r²SCAN with spin–orbit coupling predicts that holes in Ge2O3 (space group R-3) has a (PF/τ)_max (300 K) of 3.5 ×10¹⁰ W/(m K² s), a (PF/τ)_max (600 K) of 14 ×10¹⁰ W/(m K² s) and a (PF/τ)_max (900 K) of 31 ×10¹⁰ W/(m K² s).

HSE06 with spin–orbit coupling gives electron transport in BHfRh3 (space group Pm-3m) a (PF/τ)_max (300 K) of 4.3 ×10¹⁰ W/(m K² s), a (PF/τ)_max (600 K) of 12 ×10¹⁰ W/(m K² s) and a (PF/τ)_max (900 K) of 23 ×10¹⁰ W/(m K² s).

r²SCAN with spin–orbit coupling predicts that holes in Sr2Bi2O7 (space group Imma) (remark: The undoped crystal's own electrons and holes change the coefficient by 10 μV/K or more up to 10¹⁸ per cm³ at 600 K and up to 10¹⁹ at 900 K, and the second set's often at heavier doping and lower temperature too. Those values, of which some even have their sign reversed, hang on the gap, and on giving electrons and holes the same relaxation time. r2SCAN usually makes a gap too narrow. HSE06 gives these bands a gap of 1.71 eV) has a (PF/τ)_max (300 K) of 14 ×10¹⁰ W/(m K² s), a (PF/τ)_max (600 K) of 21 ×10¹⁰ W/(m K² s) and a (PF/τ)_max (900 K) of 24 ×10¹⁰ W/(m K² s).

r²SCAN with spin–orbit coupling predicts that holes in As4CaIn2Sr2 (space group C2/m) (remark: The undoped crystal's own electrons and holes change the coefficient by 10 μV/K or more up to 10¹⁸ per cm³ at 600 K and up to 10¹⁹ at 900 K, and the second set's often at heavier doping and lower temperature too. Those values, of which some even have their sign reversed, hang on the gap, and on giving electrons and holes the same relaxation time. r2SCAN usually makes a gap too narrow. HSE06 gives these bands a gap of 0.73 eV) has a (PF/τ)_max (300 K) of 7.0 ×10¹⁰ W/(m K² s), a (PF/τ)_max (600 K) of 20 ×10¹⁰ W/(m K² s) and a (PF/τ)_max (900 K) of 35 ×10¹⁰ W/(m K² s).

r²SCAN with spin–orbit coupling predicts that electron transport in GeO4Ti (space group Cmmm) has a maximum PF/τ at 600 K with a Seebeck coefficient of at least 100 μV/K in magnitude of 10 ×10¹⁰ W/(m K² s).

HSE06 with spin–orbit coupling predicts that electron transport in rubidium disilicate (space group C2/c) has a (PF/τ)_max (300 K) of 3.1 ×10¹⁰ W/(m K² s) and a (PF/τ)_max (900 K) of 15 ×10¹⁰ W/(m K² s).

HSE06 with spin–orbit coupling predicts that holes in alpha-BaHfO8P2 has a (PF/τ)_max (300 K) of 16 ×10¹⁰ W/(m K² s), a (PF/τ)_max (600 K) of 26 ×10¹⁰ W/(m K² s) and a (PF/τ)_max (900 K) of 29 ×10¹⁰ W/(m K² s).

HSE06 with spin–orbit coupling predicts that electrons in Na5MoO4N (space group Cmcm) has a (PF/τ)_max (300 K) of 7.3 ×10¹⁰ W/(m K² s), a (PF/τ)_max (600 K) of 9.8 ×10¹⁰ W/(m K² s) and a (PF/τ)_max (900 K) of 8.8 ×10¹⁰ W/(m K² s).

r²SCAN with spin–orbit coupling predicts that electron transport in CuLaSe2 (space group P21/c) has a maximum PF/τ at 300 K with a Seebeck coefficient of at least 100 μV/K in magnitude of 3.1 ×10¹⁰ W/(m K² s) and a maximum PF/τ at 600 K with a Seebeck coefficient of at least 100 μV/K in magnitude of 15 ×10¹⁰ W/(m K² s).

r²SCAN with spin–orbit coupling predicts that holes in β′-molybdenum(VI) oxide (space group P21/c) has a (PF/τ)_max (300 K) of 19 ×10¹⁰ W/(m K² s), a (PF/τ)_max (600 K) of 35 ×10¹⁰ W/(m K² s) and a (PF/τ)_max (900 K) of 46 ×10¹⁰ W/(m K² s).

r²SCAN with spin–orbit coupling gives holes in lanthanum metaphosphate (space group C2221) a (PF/τ)_max (300 K) of 15 ×10¹⁰ W/(m K² s), a (PF/τ)_max (600 K) of 19 ×10¹⁰ W/(m K² s) and a (PF/τ)_max (900 K) of 18 ×10¹⁰ W/(m K² s).

r²SCAN with spin–orbit coupling gives holes in BaGe2O7Ti (space group C2) a (PF/τ)_max (300 K) of 13 ×10¹⁰ W/(m K² s), a (PF/τ)_max (600 K) of 24 ×10¹⁰ W/(m K² s) and a (PF/τ)_max (900 K) of 26 ×10¹⁰ W/(m K² s).

HSE06 with spin–orbit coupling gives holes in CdPSbSn (space group Cc) a (PF/τ)_max (300 K) of 6.0 ×10¹⁰ W/(m K² s), a (PF/τ)_max (600 K) of 21 ×10¹⁰ W/(m K² s) and a (PF/τ)_max (900 K) of 40 ×10¹⁰ W/(m K² s).

r²SCAN with spin–orbit coupling predicts that holes in C5H6BiCl4N (space group Cc) has a (PF/τ)_max (300 K) of 9.1 ×10¹⁰ W/(m K² s), a (PF/τ)_max (600 K) of 18 ×10¹⁰ W/(m K² s) and a (PF/τ)_max (900 K) of 19 ×10¹⁰ W/(m K² s).

r²SCAN with spin–orbit coupling predicts that electron transport in BaS5Sn2 (space group Pccn) has a maximum PF/τ at 300 K with a Seebeck coefficient of at least 100 μV/K in magnitude of 2.5 ×10¹⁰ W/(m K² s).

HSE06 with spin–orbit coupling gives electrons in Hf2Ni2AlSb (space group I-42d) a (PF/τ)_max (300 K) of 12 ×10¹⁰ W/(m K² s), a (PF/τ)_max (600 K) of 32 ×10¹⁰ W/(m K² s) and a (PF/τ)_max (900 K) of 55 ×10¹⁰ W/(m K² s).

r²SCAN with spin–orbit coupling gives holes in Se4SnTe (space group P2/m) (remark: The undoped crystal's own electrons and holes change the coefficient by 10 μV/K or more up to 10²⁰ per cm³ at 300 K, up to 10²⁰ at 600 K and up to 10²¹ at 900 K, and the second set's often at heavier doping and lower temperature too. Those values hang on the overlap, and on giving electrons and holes the same relaxation time. r2SCAN can close a real gap. HSE06 gives these bands a gap of 0.22 eV) a (PF/τ)_max (300 K) of 26 ×10¹⁰ W/(m K² s), a (PF/τ)_max (600 K) of 58 ×10¹⁰ W/(m K² s) and a (PF/τ)_max (900 K) of 74 ×10¹⁰ W/(m K² s).

HSE06 with spin–orbit coupling gives holes in zinc selenide (space group R3m) a (PF/τ)_max (300 K) of 6.1 ×10¹⁰ W/(m K² s), a (PF/τ)_max (600 K) of 16 ×10¹⁰ W/(m K² s) and a (PF/τ)_max (900 K) of 30 ×10¹⁰ W/(m K² s).

HSE06 with spin–orbit coupling predicts that electron transport in Ag2GeS2Se2Sr (space group C2) has a (PF/τ)_max (300 K) of 4.8 ×10¹⁰ W/(m K² s), a (PF/τ)_max (600 K) of 18 ×10¹⁰ W/(m K² s) and a (PF/τ)_max (900 K) of 30 ×10¹⁰ W/(m K² s).

r²SCAN with spin–orbit coupling gives holes in Pb3Zr2TiO9 (space group Cm) a (PF/τ)_max (300 K) of 7.7 ×10¹⁰ W/(m K² s), a (PF/τ)_max (600 K) of 21 ×10¹⁰ W/(m K² s) and a (PF/τ)_max (900 K) of 39 ×10¹⁰ W/(m K² s).

r²SCAN with spin–orbit coupling gives holes in h-magnesium oxide a (PF/τ)_max (300 K) of 5.2 ×10¹⁰ W/(m K² s), a (PF/τ)_max (600 K) of 21 ×10¹⁰ W/(m K² s) and a (PF/τ)_max (900 K) of 50 ×10¹⁰ W/(m K² s).

r²SCAN with spin–orbit coupling gives electrons in ScGaO3 (space group C2/c) a maximum PF/τ at 300 K with a Seebeck coefficient of at least 100 μV/K in magnitude of 3.0 ×10¹⁰ W/(m K² s) and a maximum PF/τ at 600 K with a Seebeck coefficient of at least 100 μV/K in magnitude of 9.8 ×10¹⁰ W/(m K² s).

r²SCAN with spin–orbit coupling predicts that holes in Ge7Ir3 (space group Im-3m) (remark: The undoped crystal's own electrons and holes change the coefficient by 10 μV/K or more up to 10²¹ per cm³ at 300 K, up to 10²¹ at 600 K and up to 10²¹ at 900 K, and the second set's often at heavier doping and lower temperature too. Those values hang on the overlap, and on giving electrons and holes the same relaxation time. HSE06 gives these bands no gap) has a (PF/τ)_max (300 K) of 7.3 ×10¹⁰ W/(m K² s), a (PF/τ)_max (600 K) of 12 ×10¹⁰ W/(m K² s) and a (PF/τ)_max (900 K) of 12 ×10¹⁰ W/(m K² s).

HSE06 with spin–orbit coupling gives electron transport in Ca3H2Sn (space group Cmcm) a (PF/τ)_max (300 K) of 3.2 ×10¹⁰ W/(m K² s), a (PF/τ)_max (600 K) of 8.4 ×10¹⁰ W/(m K² s) and a (PF/τ)_max (900 K) of 15 ×10¹⁰ W/(m K² s).